DFT results

ScPd8Sb2 (C2/m) was studied in r²SCAN, where its unit cell volume (22 atoms) equals 366.5 Å³.
ZrGaNi6 (P4/mmm) was studied in HISS, where its unit cell volume equals 94.03 Å³ and its number of formula units Z equals 1.
Within r2SCAN+rVV10, Mg4ZnO5 (C2/m) is found to have a unit cell volume of 372.4 Å³ and a number of formula units Z of 4.
Within r²SCAN, MgHgTh2N4 (Pmm2) is found to have a unit cell volume of 130.6 Å³, a number of atoms in the cell of 8 and a volume per atom of 16.32 Å³.
zinc-blende AlN was studied in PBE, where its unit cell volume (8 atoms) equals 85.53 Å³.
Au2AgAl (P4/mmm) was studied in optB86b-vdW, where its unit cell volume (4 atoms) equals 66.74 Å³.
Cs4Sb2IBrCl10 (P4mm) was studied in HSEsol, where its unit cell volume (18 atoms) equals 598.5 Å³.
Within HSE06, TiVRu2Si4 (P4/mmm) is found to have a unit cell volume (8 atoms) of 102.5 Å³ and a volume per atom of 12.81 Å³.
Within PBE, KCr3Se3S2 (C2/m) is found to have a unit cell volume (36 atoms) of 757.1 Å³.
Within r2SCAN+D3(BJ), AgInSiTe4 (I-4) is found to have a unit cell volume of 442.3 Å³, a number of formula units Z of 2 and a volume per atom of 31.59 Å³.
ScNiP (Pnma) was studied in PBEsol, where its unit cell volume equals 162.6 Å³ and its number of formula units Z equals 4.
Sc3Co4Si4 (Immm) was studied in PBEsol, where its unit cell volume equals 301.0 Å³ and its number of formula units Z equals 2.
CrTiSe2 (P-3m1) was studied in r²SCAN, where its unit cell volume (4 atoms) equals 73.44 Å³.
Within r²SCAN, Li3Ge (R-3m) is found to have a unit cell volume (hexagonal axes) of 362.2 Å³ and a number of atoms in the cell of 24.
Within rVV10, Zr4SeS5Te2 (P1) is found to have a unit cell volume of 310.9 Å³ and a number of atoms in the cell of 12.
Ag3CrO4Cl (P4/nmm) was studied in PBEsol+U, where its unit cell volume equals 279.5 Å³ and its number of atoms in the cell equals 18.
Within r²SCAN, Ga4Al2O9 (C2/m) is found to have a unit cell volume of 603.6 Å³ and a number of formula units Z of 4.
MgSb5 (P-3m1) was studied in r2SCAN+rVV10, where its unit cell volume (60 atoms) equals 1750 Å³.
Within r2SCAN+U, K3MoO4 (Pmn21) is found to have a unit cell volume (16 atoms) of 336.6 Å³ and a volume per atom of 21.04 Å³.
Within PBEsol, MgAu2Ga (P4/mmm) is found to have a unit cell volume of 67.13 Å³ and a number of atoms in the cell of 4.
Within RPBE, Bi2CdS4 (C2/m) is found to have a unit cell volume of 794.9 Å³, a number of atoms in the cell of 28 and a volume per atom of 28.39 Å³.
Within PBE, MnCrSbO6 (P312) is found to have a unit cell volume (9 atoms) of 93.69 Å³.
HfZrS4 (P-3m1) was studied in PBE+D3(BJ), where its unit cell volume equals 519.4 Å³ and its number of formula units Z equals 4.
Within EAM (force field), CuTa4W5 (P4/mmm) is found to have a unit cell volume (10 atoms) of 163.0 Å³.
Within r2SCAN+U+rVV10, NaMg2MnBr8 (P2/m) is found to have a unit cell volume of 320.0 Å³, a number of atoms in the cell of 12 and a volume per atom of 26.67 Å³.
Within HSE06, L11-ordered AuCu is found to have a unit cell volume (hexagonal axes) of 90.84 Å³, a number of formula units Z of 3 and a volume per atom of 15.14 Å³.
Nb5WCo4 (P4/mmm) was studied in PET-OMat-S (machine-learned potential) (remark: doubtful: it relaxed to a cell whose proportions differ from the given one's by over 8%), where its unit cell volume equals 152.9 Å³ and its number of atoms in the cell equals 10.
CsLaTl2I6 (R3) was studied in revM06 (remark: doubtful: it relaxed to a cell whose proportions differ from the given one's by over 8%), where its unit cell volume (hexagonal axes, Z = 3) equals 1556 Å³.
NiTe (Cmcm) was studied in r²SCAN, where its unit cell volume equals 156.0 Å³ and its number of atoms in the cell equals 8.
Within PBEsol, half-Heusler LaPtBi (F-43m) is found to have a unit cell volume of 323.2 Å³, a number of atoms in the cell of 12 and a volume per atom of 26.94 Å³.
Ce2UNpN6 (P21/c) was studied in r²SCAN, where its unit cell volume (Z = 2) equals 293.8 Å³.
Within r²SCAN, HoIn3Te4 (R-3m) is found to have a unit cell volume (hexagonal axes) of 775.7 Å³ and a number of atoms in the cell of 24.